r²SCAN predicts that tetragonal MgCdGe₂P₄ (space group I4̄) has a conventional cell volume of 355.8 Å³ and a number of formula units Z of 2.
PET-OMat-S (machine-learned potential) gives tetragonal SrAgTeBr (space group P4/nmm) a cell volume of 231.3 Å³, a number of atoms in the cell of 8 and a volume per atom of 28.91 Å³.
PET-OMat-S (machine-learned potential) gives Sb2O3 (space group Fdd2) a unit-cell volume (40 atoms) of 1001 Å³.
TM predicts that tetragonal ScHf₂Pt₃ (space group P4/mmm) has a volume of the conventional unit cell of 107.2 Å³ and a number of atoms in the cell of 6.
LDA predicts that cubic NaMoS₃ (space group Pm3̄m) has a volume of the conventional unit cell of 101.1 Å³ and a number of atoms in the cell of 5.
r²SCAN predicts that LaHS (space group P-6m2) has a unit-cell volume (Z = 1) of 55.20 Å³.
EAM (force field) predicts that tetragonal NiAu (space group P4/nmm) (remark: doubtful: it relaxed to a cell whose proportions differ from the given one's by over 8%) has a cell volume V (Z = 2) of 56.13 Å³.
GGA-PBE predicts that tetragonal CaSc₂Sn₂ (space group P4mm) has a cell volume (Z = 1) of 177.4 Å³.
r2SCAN+rVV10 predicts that trigonal Ru₂Ir (space group P3̄m1) has a unit cell volume of 41.25 Å³ and a number of atoms in the cell of 3.
r²SCAN predicts that rhombohedral MnCo₃ (space group R3̄m) has a volume of the conventional unit cell (hexagonal axes) of 138.7 Å³, a number of formula units Z of 3 and a volume per atom of 11.56 Å³.
LDA gives cubic Ca₃CdF₈ (space group Pm3̄m) a volume of the conventional unit cell of 150.1 Å³ and a number of formula units Z of 1.
r²SCAN gives Y2Hf2N3 (space group R-3m) a cell volume V (hexagonal axes) of 314.4 Å³ and a number of formula units Z of 3.